Calculated properties

With r2SCAN, harmonic, at constant volume, we obtain for NaSb [P2$_{1}$/c] a harmonic heat capacity at 298 K by r2SCAN of 48.6 J/(mol K). Calculations on Pt2ZrAl [P63/mmc] with r²SCAN yield an energy above hull of 0.0 meV/atom, a cohesive energy of 6.40 eV/atom, a states at Fermi level of 0.57 per eV per atom, an unenhanced Sommerfeld coefficient of 5.36 mJ/(mol K²), a density of 12.3 g/cm³ and a formation energy with spin-orbit coupling of -1.226 eV/atom. Calculations on the (10-11) surface of Ti2Cr2C3 [R-3m] (7.6 Å film) with PBEsol+DMFT yield an electronic heat capacity coefficient γ of 27.041 mJ/(mol K²). With r2SCAN+rVV10, we obtain for La8P3Te4S [R-3m] an energy above hull of 0.0 meV/atom, a cohesive energy of 5.58 eV/atom, a states at Fermi level of 0.39 per eV per atom, an unenhanced Sommerfeld coefficient of 14.9 mJ/(mol K²), a density of 6.00 g/cm³ and a formation energy with spin-orbit coupling of -1.976 eV/atom. With r2SCAN+rVV10, we obtain for a-Ge$_{27}$Se$_{26}$Te$_{26}$S$_{21}$ (remark: a learned potential made the glass) a vibrational entropy at 300 K of 4.76 k_B per atom and a zero-point energy of 30.0 meV/atom. With r²SCAN, we obtain for Eu$_{3}$Rh$_{4}$Pb$_{13}$ [Pm-3n] an energy above hull of 0.0 meV/atom, a cohesive energy of 3.63 eV/atom, a states at Fermi level of 0.57 per eV per atom, an unenhanced Sommerfeld coefficient of 26.8 mJ/(mol K²), a density of 11.4 g/cm³ and a formation energy with spin-orbit coupling of -0.382 eV/atom. Calculations on YCoIn [C2/m] with r²SCAN yield an energy above hull of 92 meV/atom, a cohesive energy of 4.07 eV/atom, a states at Fermi level of 0.51 per eV per atom, an unenhanced Sommerfeld coefficient of 3.63 mJ/(mol K²) and a density of 6.85 g/cm³. Calculations on CaBe$_{2}$N$_{2}$ [I4/mcm] with GGA-PBEsol yield an entropy at 298.15 K of 68.55 J/(mol K). Calculations on BaIr$_{2}$Ga$_{5}$ [Immm] with r²SCAN yield an energy above hull of 0.0 meV/atom, a cohesive energy of 4.37 eV/atom, a states at Fermi level of 0.37 per eV per atom, an unenhanced Sommerfeld coefficient of 7.04 mJ/(mol K²), a density of 8.78 g/cm³ and a formation energy with spin-orbit coupling of -0.554 eV/atom. With r2SCAN+rVV10, we obtain for EuAl2Se4 [Cccm] a vibrational entropy (50 K) of 35.0 J/(mol K), a vibrational entropy (100 K) of 93.8 J/(mol K), a vibrational entropy (200 K) of 182.7 J/(mol K), a vibrational entropy (298 K) of 244.3 J/(mol K), a vibrational entropy (600 K) of 360.5 J/(mol K) and a vibrational entropy (1000 K) of 448.7 J/(mol K). With r²SCAN, we obtain for YPt$_{2}$Ge [Pnma] an energy above hull of 0.0 meV/atom, a cohesive energy of 5.94 eV/atom, a states at Fermi level of 0.32 per eV per atom, an unenhanced Sommerfeld coefficient of 3.04 mJ/(mol K²), a density of 12.57 g/cm³ and a formation energy with spin-orbit coupling of -1.071 eV/atom. With r²SCAN, we obtain for YAuSn [P6$_{3}$mc] an isochoric heat capacity (50 K) of 34.8 J/(mol K), an isochoric heat capacity (100 K) of 58.8 J/(mol K), an isochoric heat capacity (200 K) of 70.2 J/(mol K), an isochoric heat capacity (298 K) of 72.6 J/(mol K), an isochoric heat capacity (600 K) of 74.4 J/(mol K) and an isochoric heat capacity (1000 K) of 74.7 J/(mol K). With r2SCAN, harmonic, we obtain for Tc$_{2}$PdPt$_{8}$ [C2/m] a vibrational entropy at 298 K by r2SCAN of 407 J/(mol K), a highest phonon at Γ without the LO shift by r2SCAN of 222 cm⁻¹, a most imaginary phonon (negative, or 0 if there is none) by r2SCAN of 0 cm⁻¹, a lowest optical phonon at Γ (negative if imaginary) by r2SCAN of 85 cm⁻¹, a mean phonon frequency by r2SCAN of 138 cm⁻¹ and a zero-point energy by r2SCAN of 25.7 meV per atom. Calculations on Ga$_{2}$TiO$_{5}$ [C2/c] with r²SCAN yield a vibrational entropy (50 K) of 7.2 J/(mol K), a vibrational entropy (100 K) of 30.4 J/(mol K), a vibrational entropy (200 K) of 88.0 J/(mol K), a vibrational entropy (298 K) of 140.8 J/(mol K), a vibrational entropy (600 K) of 259.2 J/(mol K) and a vibrational entropy (1000 K) of 356.0 J/(mol K). Calculations on GaHfSbO$_{6}$ [P321] with PET-MAD, harmonic, at constant volume, on a structure that the potential relaxed and DFT didn't yield a harmonic heat capacity at 298 K by a learned potential of 166.5 J/(mol K). With r²SCAN, we obtain for Li$_{9}$Ge$_{4}$ [Cmcm] an energy above hull of 11 meV/atom, a cohesive energy of 2.66 eV/atom, a states at Fermi level of 0.19 per eV per atom, an unenhanced Sommerfeld coefficient of 5.9 mJ/(mol K²) and a density of 2.91 g/cm³. Experiment gives Li9Ge4 (Cmcm) a density of 2.62 g/cm³ (directly measured, not X-ray density). Calculations on U$_{2}$Fe$_{3}$IrP$_{4}$ [P-4m2] with r²SCAN yield an energy above hull of 58 meV/atom, a cohesive energy of 5.31 eV/atom, a states at Fermi level of 0.55 per eV per atom, an unenhanced Sommerfeld coefficient of 12.9 mJ/(mol K²), a density of 11.17 g/cm³ and a formation energy with spin-orbit coupling of -0.765 eV/atom. With r²SCAN, we obtain for BaPt$_{2}$S$_{4}$ [P2$_{1}$/m] a vibrational entropy (50 K) of 32.9 J/(mol K), a vibrational entropy (100 K) of 83.3 J/(mol K), a vibrational entropy (200 K) of 165.9 J/(mol K), a vibrational entropy (298 K) of 224.7 J/(mol K), a vibrational entropy (600 K) of 340.2 J/(mol K) and a vibrational entropy (1000 K) of 427.7 J/(mol K). With r²SCAN, we obtain for KAu$_{3}$In$_{4}$ [P4/mmm] an energy above hull of 22 meV/atom, a cohesive energy of 2.92 eV/atom, a states at Fermi level of 0.39 per eV per atom, an unenhanced Sommerfeld coefficient of 7.36 mJ/(mol K²), a density of 9.01 g/cm³ and a formation energy with spin-orbit coupling of -0.340 eV/atom. Calculations on rhombohedral perovskite LaGaO$_{3}$ (temperature: 800) with self-consistent phonons (a learned potential corrected by r2SCAN, on DFT's structure as the potential relaxed it when warm) yield a vibrational entropy at 800 K by SCPH in a potential corrected to r2SCAN of 219.5 J/(mol K) and an anharmonicity σ, without zero-point motion, at 800 K by SCPH in a potential corrected to r2SCAN of 0.34. Calculations on Au$_{5}$Sn:Ni,Sb (8 Ni_Au per 20 Au sites, 2 Sb_Sn per 4 Sn sites) with r²SCAN (remark: it fails the test of stability) yield a volume change on forming from the elements of -7.11 %, a heat of formation of 0.0279 eV/atom and an energy above competing phases of 0.1257 eV/atom. With r²SCAN, we obtain for La$_{2}$Ir$_{3}$CuAs$_{4}$ [P-4m2] an energy above hull of 42 meV/atom, a cohesive energy of 5.32 eV/atom, a states at Fermi level of 0.45 per eV per atom, an unenhanced Sommerfeld coefficient of 10.6 mJ/(mol K²), a density of 10.76 g/cm³ and a formation energy with spin-orbit coupling of -0.852 eV/atom. Calculations on MgRh$_{2}$Al$_{3}$ [Cmcm] with r²SCAN yield an energy above hull of 109 meV/atom, a cohesive energy of 4.61 eV/atom, a states at Fermi level of 0.28 per eV per atom, an unenhanced Sommerfeld coefficient of 3.90 mJ/(mol K²) and a density of 4.96 g/cm³. With r²SCAN, we obtain for Mg$_{8}$PdPt$_{2}$ [Immm] an energy above hull of 34 meV/atom, a cohesive energy of 3.21 eV/atom, a states at Fermi level of 0.30 per eV per atom, an unenhanced Sommerfeld coefficient of 7.9 mJ/(mol K²), a density of 5.73 g/cm³ and a formation energy with spin-orbit coupling of -0.547 eV/atom. Calculations on TiAgGa [P6$_{3}$/mmc] (+1.5% biaxial strain in the (0001) plane, other dimensions held) with PBEsol+DMFT yield an electronic heat capacity coefficient γ of 10.563 mJ/(mol K²). Calculations on Ge$_{2}$TeS$_{2}$ [Cc] with r2SCAN+rVV10 yield an isochoric heat capacity (50 K) of 45.5 J/(mol K), an isochoric heat capacity (100 K) of 77.0 J/(mol K), an isochoric heat capacity (200 K) of 105.5 J/(mol K), an isochoric heat capacity (298 K) of 115.0 J/(mol K), an isochoric heat capacity (600 K) of 122.0 J/(mol K) and an isochoric heat capacity (1000 K) of 124.0 J/(mol K). With r²SCAN, we obtain for CaAgSn [P-6m2] an energy above hull of 0.0 meV/atom, a cohesive energy of 3.30 eV/atom, a states at Fermi level of 0.23 per eV per atom, an unenhanced Sommerfeld coefficient of 1.59 mJ/(mol K²), a density of 6.01 g/cm³ and a formation energy with spin-orbit coupling of -0.565 eV/atom. Calculations on Hf$_{2}$CuCo$_{3}$ [P6$_{3}$/mmc] with PBEsol+DMFT yield an electronic heat capacity coefficient γ of 36.042 mJ/(mol K²). With r²SCAN, we obtain for La3NiSn3 [C2/m] an energy above hull of 26 meV/atom, a cohesive energy of 4.53 eV/atom, a states at Fermi level of 0.63 per eV per atom, an unenhanced Sommerfeld coefficient of 10.43 mJ/(mol K²), a density of 6.99 g/cm³ and a formation energy with spin-orbit coupling of -0.787 eV/atom. With r²SCAN, we obtain for W2Ru5Ir [Amm2] an energy above hull of 0.0 meV/atom, a cohesive energy of 6.96 eV/atom, a states at Fermi level of 0.72 per eV per atom, an unenhanced Sommerfeld coefficient of 13.60 mJ/(mol K²), a density of 15.68 g/cm³ and a formation energy with spin-orbit coupling of -0.142 eV/atom. Calculations on Heusler NbCo$_{2}$Al [Fm-3m] (-1.5% uniaxial strain along [001]) with PBEsol+DMFT yield an electronic heat capacity coefficient γ of 25.356 mJ/(mol K²). With r²SCAN, we obtain for TiFeCoNi [Pmmm] an energy above hull of 108 meV/atom, a cohesive energy of 4.92 eV/atom, a states at Fermi level of 0.52 per eV per atom, an unenhanced Sommerfeld coefficient of 4.92 mJ/(mol K²) and a density of 7.73 g/cm³.